First-principles data

1. tetragonal Al2Se2Te (space group I4_1md), -4.5% uniaxial strain along [100], other dimensions held: DFT-r2SCAN lowest optical phonon at the zone centre (negative if imaginary) 54.24 cm⁻¹, mean electronic relative permittivity 5.559, long-wavelength refractive index (mean over directions) 2.358
2. rhombohedral Ga2InS2 (space group R3m): PET-OMat-S (machine-learned potential) lowest optical phonon at the zone centre (negative if imaginary) 48.53 cm⁻¹
3. monoclinic HgPbBaO2Cl2 (space group Cm): MACE-MPA-0+D3(BJ) (machine-learned potential) lowest optical phonon at the zone centre (negative if imaginary) 52.34 cm⁻¹
4. trigonal Ag2LaSrSi2 (space group P-3m1): DFT-r2SCAN lowest optical phonon at the zone centre (negative if imaginary) 79.23 cm⁻¹
5. orthorhombic Ga2In2N3As (space group Pmm2), +3.6% biaxial strain in the (010) plane: GFN1-xTB (tight binding) lowest optical phonon at the zone centre (negative if imaginary) 28.22 cm⁻¹
6. BaZn2PtAu (space group I4mm): DFT-PBEsol lowest optical phonon at the zone centre (negative if imaginary) 58.44 cm⁻¹, resistivity from phonons at 300 K (in the basal plane) 18.69 μΩ cm, resistivity from phonons at 300 K (along c) 21.66 μΩ cm, electron-phonon coupling constant λ 0.448, electrons' mean free path at 300 K 7.389 nm
7. orthorhombic CoPtMo2 (space group Pmm2): DFT-r2SCAN lowest optical phonon at the zone centre (negative if imaginary) 121.1 cm⁻¹
8. Zr4GaSiC2 (space group P-6m2): HSE03 lowest optical phonon at the zone centre (negative if imaginary) 76.46 cm⁻¹
9. tetragonal Lu2SrS2H4 (space group I4/mmm), -0.5% uniaxial strain along [100]: CHGNet 0.3.0 (machine-learned potential) lowest optical phonon at the zone centre (negative if imaginary) -174.5 cm⁻¹
10. hexagonal SnNi (space group P6_3/mmc), +1.5% uniaxial strain along [0001]: DFT-PBEsol lowest optical phonon at the zone centre (negative if imaginary) 137.4 cm⁻¹
11. tetragonal OsU2C2 (space group I4/mmm), +1.2% biaxial strain in the (001) plane: DFT-PBEsol lowest optical phonon at the zone centre (negative if imaginary) 91.76 cm⁻¹
12. tetradymite-type Sb2SeTe2, +6.75% shear strain between [1-100] and [0001]: DFT (LDA) lowest optical phonon at the zone centre (negative if imaginary) 46.06 cm⁻¹
13. 9R-RuBaO3 (space group R-3m), -0.8% uniaxial strain along [0001]: DFT-r2SCAN lowest optical phonon at the zone centre (negative if imaginary) 72.29 cm⁻¹
14. orthorhombic GaSc4N5 (space group Immm): DFT-r2SCAN lowest optical phonon at the zone centre (negative if imaginary) 48.85 cm⁻¹
15. orthorhombic BAlAs2 (space group Pmm2), +3% biaxial strain in the (001) plane: PET-OMat-S+D3(BJ) (machine-learned potential) lowest optical phonon at the zone centre (negative if imaginary) 64.11 cm⁻¹
16. cubic Pd2Mg (space group Fd-3m): MACE-MPA-0 (machine-learned potential) lowest optical phonon at the zone centre (negative if imaginary) -54.22 cm⁻¹